Calculated properties

## Ti2InC MAX phase
HSE06 results
min. optical phonon freq. at Γ (imag. as negative): 68.49 1/cm

## tetragonal AgCr2BiCl8 (space group I422, tetragonal)
r²SCAN results
remark: not the ground state
min. optical phonon freq. at Γ (imag. as negative): 12.48 1/cm

## orthorhombic WMoRuCu (space group Pmm2, orthorhombic)
MACE-MPA-0 (machine-learned potential) results
min. optical phonon freq. at Γ (imag. as negative): 57.53 1/cm

## rhombohedral Cd4SSeTe2 (space group R3m, rhombohedral)
MACE-MPA-0 (machine-learned potential) results
min. optical phonon freq. at Γ (imag. as negative): 23.20 1/cm

## SrZnSi (space group P63/mmc)
PET-OMat-S (machine-learned potential) results
min. optical phonon freq. at Γ (imag. as negative): 84.09 1/cm

## trigonal Hf2MoSiC4 (space group P3m1, trigonal), uniaxially strained by +1.5% along [1-100]
PET-OMAD-S (machine-learned potential) results
min. optical phonon freq. at Γ (imag. as negative): 48.14 1/cm

## rhombohedral CaNi4O8 (space group R-3m, rhombohedral), +0.5% (0001) biaxial strain
SevenNet-l3i5 (machine-learned potential) results
min. optical phonon freq. at Γ (imag. as negative): 118.0 1/cm

## rhombohedral NaCeSe2 (space group R-3m, rhombohedral)
r²SCAN results
min. optical phonon freq. at Γ (imag. as negative): 108.5 1/cm

## orthorhombic BaCaMo4O8 (space group Amm2, orthorhombic), uniaxially strained by +2.4% along [001]
PBEsol results
min. optical phonon freq. at Γ (imag. as negative): 83.59 1/cm

## SnPtO4 (space group I41md)
r²SCAN results
min. optical phonon freq. at Γ (imag. as negative): 49.49 1/cm

## hexagonal SrInSn (space group P63mc, hexagonal), cell parameters taken from SrHgSn
PET-OMat-S (machine-learned potential) results
min. optical phonon freq. at Γ (imag. as negative): 37.83 1/cm

## YScGe2 (space group Amm2)
PBEsol results
min. optical phonon freq. at Γ (imag. as negative): 112.0 1/cm
e-ph coupling constant: 0.267
electron mean free path at 300 K: 7.765 nm

## tetragonal NbZn2Al (space group P4/mmm, tetragonal)
SevenNet-l3i5 (machine-learned potential) results
min. optical phonon freq. at Γ (imag. as negative): 126.5 1/cm

## rhombohedral Ga5PAsSb3 (space group R3m, rhombohedral), -1.6% (10-10) biaxial strain
r²SCAN results
min. optical phonon freq. at Γ (imag. as negative): 36.65 1/cm

## orthorhombic YLuO3 (space group Pnma, orthorhombic)
r2SCAN+D3(BJ) results
min. optical phonon freq. at Γ (imag. as negative): -60.16 1/cm
mean clamped-ion dielectric constant: 4.143
direction-averaged n(0): 2.035

## orthorhombic MoC (space group Cmcm, orthorhombic), under an applied pressure of 4 GPa
PET-OMAD-S (machine-learned potential) results
min. optical phonon freq. at Γ (imag. as negative): 98.52 1/cm

## orthorhombic Ta4Nb4MnFe (space group Cmmm, orthorhombic)
r²SCAN results
min. optical phonon freq. at Γ (imag. as negative): 76.34 1/cm

## rhombohedral Ag2PbSnCl6 (space group R3, rhombohedral)
PBE0 results
min. optical phonon freq. at Γ (imag. as negative): 30.12 1/cm

## hexagonal CuAu (space group P6/mmm, hexagonal)
PET-OMat-S (machine-learned potential) results
min. optical phonon freq. at Γ (imag. as negative): -38.29 1/cm

## tetragonal Hf2Co (space group I4/mcm, tetragonal)
PET-OMat-S (machine-learned potential) results
min. optical phonon freq. at Γ (imag. as negative): 77.64 1/cm

## triclinic ordered GaSe0.75S1.25 (space group P1, triclinic), +2.4% (001) biaxial strain
PBEsol results
min. optical phonon freq. at Γ (imag. as negative): 49.21 1/cm

## Pd2FeAu (space group P4/mmm)
PBEsol results
min. optical phonon freq. at Γ (imag. as negative): 83.71 1/cm

## hexagonal YPd2Al3 (space group P6/mmm, hexagonal), +1.5% (10-10) biaxial strain
HISS results
min. optical phonon freq. at Γ (imag. as negative): 125.3 1/cm

## orthorhombic Ga3AlP2Sb2 (space group Pmm2, orthorhombic)
optPBE-vdW results
min. optical phonon freq. at Γ (imag. as negative): 47.58 1/cm

## Ti2CuSn (space group P4/mmm)
HSE06 results
min. optical phonon freq. at Γ (imag. as negative): 118.8 1/cm

## CsMg4PAs2 (space group P4/mmm), at 3 GPa
r2SCAN+D3(BJ) results
min. optical phonon freq. at Γ (imag. as negative): 64.43 1/cm
mean clamped-ion dielectric constant: 6.579
direction-averaged n(0): 2.565

## Hg2Mg2Se3Te (space group P-4m2), -0.8% biaxial strain in the (100) plane
PBEsol results
min. optical phonon freq. at Γ (imag. as negative): 15.64 1/cm

## NiAs-type TiS, under +3% shear between [11-20] and [1-100]
LDA results
min. optical phonon freq. at Γ (imag. as negative): 259.1 1/cm

## Sn2PtSe6 (space group P-31m), +1.5% biaxial strain in the (0001) plane
LDA results
min. optical phonon freq. at Γ (imag. as negative): 51.76 1/cm

## rhombohedral CdLu2SiO6 (space group R-3, rhombohedral)
PBEsol results
min. optical phonon freq. at Γ (imag. as negative): 103.0 1/cm
mean clamped-ion dielectric constant: 4.406
direction-averaged n(0): 2.099
birefringence Δn (ne − no): -0.110

## Nb3TiMo4 (space group P4/mmm)
PET-OMat-S (machine-learned potential) results
min. optical phonon freq. at Γ (imag. as negative): 43.80 1/cm

## Pb3MgS4 (space group R-3m)
r²SCAN results
min. optical phonon freq. at Γ (imag. as negative): 37.74 1/cm
directionally averaged lattice thermal conductivity κL at 300 K: 1.121 W/m-K
basal-plane (⊥ c) lattice thermal conductivity at T = 300 K: 1.023 W/m-K
c-axis κ_lat at 300 K: 1.316 W/m-K
mean κ_lat of the monoisotopic crystal at T = 300 K: 1.122 W/m-K